Computed values

Ta2TiSi3C6 (space group P3m1), B substituting for C (site 5 of 6), 1 in 18
functional: r2SCAN
electronic DOS in a window of about ±0.4 eV centered on the Fermi energy: 0.289 states/eV per atom

HfTe₃ (space group #11), vanadium on the Hf site, 1 in 8
functional: rVV10
electronic DOS in a window of about ±0.4 eV centered on the Fermi energy: 0.364 states/eV per atom
spin polarization near the Fermi level: 8.36 %
largest atomic spin magnetic moment: 0.821 μ_B

In₃Se₄ (space group #166), Fe on the In site (Fe_{In}) (3-fold site), 1 in 12
functional: r2SCAN+D3(BJ)
remark: doubtful: the run may have ended in a false, metastable or unconverged electronic or spin state
electronic DOS in a window of about ±0.4 eV centered on the Fermi energy: 0.212 states/eV per atom
spin polarization near the Fermi level: -41.97 %
net spin magnetic moment per cell: 4.01 μ_B

Ta₂Nb₄Si₅ (space group #15), W on the Ta site (W_{Ta}), 1 in 8
functional: HSE06
electronic DOS in a window of about ±0.4 eV centered on the Fermi energy: 0.405 states/eV per atom

Y₅Si₃ (space group #193), Cd on the Si site (Cd_{Si}), 1 in 18
functional: r2SCAN
electronic DOS in a window of about ±0.4 eV centered on the Fermi energy: 0.612 states/eV per atom

PtCu₆Zn (space group #123), neutral Cu vacancy (V_{Cu}) (site 1 of 2), 32-atom cell
functional: PBEsol
electronic DOS in a window of about ±0.4 eV centered on the Fermi energy: 0.293 states/eV per atom

CuAuO₂ (space group #194)
functional: LDA+U
electronic DOS in a window of about ±0.4 eV centered on the Fermi energy: 0.798 states/eV per atom
largest atomic spin magnetic moment: 0.001 μ_B

Zr₃TaC₂ (space group #164)
functional: r2SCAN+rVV10
electronic DOS in a window of about ±0.4 eV centered on the Fermi energy: 0.693 states/eV per atom

Ru2NiCuAl2 (space group P4mm), at 10 GPa
functional: LAK
electronic DOS in a window of about ±0.4 eV centered on the Fermi energy: 0.770 states/eV per atom

PbO₂ (space group #62)
functional: LDA
electronic DOS in a window of about ±0.4 eV centered on the Fermi energy: 0.533 states/eV per atom

ZrCu₄Al₈ (space group #71), neutral Al vacancy (V_{Al}) (12-fold site), 26-atom cell
functional: r2SCAN
electronic DOS in a window of about ±0.4 eV centered on the Fermi energy: 0.266 states/eV per atom

D019 Ni₃In, Si on the In site (Si_{In}), 1 in 6
functional: HSE06
electronic DOS in a window of about ±0.4 eV centered on the Fermi energy: 0.331 states/eV per atom
spin polarization near the Fermi level: -23.98 %
largest atomic spin magnetic moment: 0.682 μ_B

HfInN2 (space group P4/nmm), 2 + 2 superlattice
functional: r2SCAN
electronic DOS in a window of about ±0.4 eV centered on the Fermi energy: 0.164 states/eV per atom

Zr₄GaGeC₂ (space group #187)
functional: r2SCAN
electronic DOS in a window of about ±0.4 eV centered on the Fermi energy: 0.323 states/eV per atom

Ca₂YSe₃ (space group #12)
functional: N12
electronic DOS in a window of about ±0.4 eV centered on the Fermi energy: 0.247 states/eV per atom

NbCo₂Ga (space group #139)
functional: PBEsol
electronic DOS in a window of about ±0.4 eV centered on the Fermi energy: 0.502 states/eV per atom
spin polarization near the Fermi level: 12.37 %
maximum phonon frequency at Γ (simulation cell): 252.7 1/cm
largest atomic spin magnetic moment: 1.012 μ_B

Pt10SiGe (space group P-1)
functional: PBEsol
electronic DOS in a window of about ±0.4 eV centered on the Fermi energy: 0.801 states/eV per atom

TaFePt2 (space group I4/mmm), spins parallel
functional: TM
electronic DOS in a window of about ±0.4 eV centered on the Fermi energy: 0.517 states/eV per atom
spin polarization near the Fermi level: -40.78 %
largest atomic spin magnetic moment: 2.376 μ_B

LaPt₄Ge₁₂ (space group #204)
functional: PBEsol
electronic DOS in a window of about ±0.4 eV centered on the Fermi energy: 0.454 states/eV per atom

anti-ThCr2Si2-type La₂BiO₂, C on the O site (C_{O}), 1 in 10
functional: HSEsol
electronic DOS in a window of about ±0.4 eV centered on the Fermi energy: 0.185 states/eV per atom

CoIn₂Ni₉ (space group #123)
functional: PBEsol
electronic DOS in a window of about ±0.4 eV centered on the Fermi energy: 1.154 states/eV per atom
spin polarization near the Fermi level: -41.92 %
largest atomic spin magnetic moment: 1.825 μ_B

rocksalt ScSe, Re on the Sc site (Re_{Sc}), 1 in 16
functional: r2SCAN
electronic DOS in a window of about ±0.4 eV centered on the Fermi energy: 0.559 states/eV per atom

LaCuIn₃ (space group #42)
functional: HSE06
electronic DOS in a window of about ±0.4 eV centered on the Fermi energy: 0.266 states/eV per atom

LaAl (space group #63), Cd on the Al site (Cd_{Al}) (10-fold site), 1 in 16
functional: vdW-DF3-opt1
electronic DOS in a window of about ±0.4 eV centered on the Fermi energy: 0.737 states/eV per atom

Ba₃FeSn₂O₉ (space group #164)
functional: r2SCAN
electronic DOS in a window of about ±0.4 eV centered on the Fermi energy: 0.103 states/eV per atom
spin polarization near the Fermi level: 92.11 %
largest atomic spin magnetic moment: 3.461 μ_B

TiV₅Sn₂ (space group #115), Al on the Sn site (Al_{Sn}), 1 in 8
functional: HSE06
electronic DOS in a window of about ±0.4 eV centered on the Fermi energy: 0.769 states/eV per atom

Nb13Rh3 (space group Amm2)
functional: BLYP
electronic DOS in a window of about ±0.4 eV centered on the Fermi energy: 0.869 states/eV per atom

IrAl₃ (space group #194)
functional: TM
electronic DOS in a window of about ±0.4 eV centered on the Fermi energy: 0.226 states/eV per atom

TaW₃Se₆Te₂ (space group #25), Fe on the W site (Fe_{W}) (site 2 of 3), 1 in 6
functional: LDA
electronic DOS in a window of about ±0.4 eV centered on the Fermi energy: 0.441 states/eV per atom
spin polarization near the Fermi level: 22.90 %
net spin magnetic moment per cell: 1.835 μ_B
largest atomic spin magnetic moment: 1.867 μ_B

WMn₂Si (space group #225), Ta on the W site (Ta_{W}), 1 in 8
functional: PBEsol
electronic DOS in a window of about ±0.4 eV centered on the Fermi energy: 0.574 states/eV per atom

NbVFe (space group Pmmn), 2 + 2 superlattice
functional: r2SCAN
electronic DOS in a window of about ±0.4 eV centered on the Fermi energy: 0.739 states/eV per atom
arithmetic mean of the Voigt and Reuss shear moduli: 81.09 GPa
aggregate Young's modulus Y (VRH): 216.4 GPa
VRH Poisson's ratio: 0.334
polycrystalline longitudinal sound velocity: 6.357 km s⁻¹
polycrystalline shear wave velocity: 3.174 km s⁻¹

Hf3Nb4N7 (space group C2/m)
functional: SOGGA
electronic DOS in a window of about ±0.4 eV centered on the Fermi energy: 0.289 states/eV per atom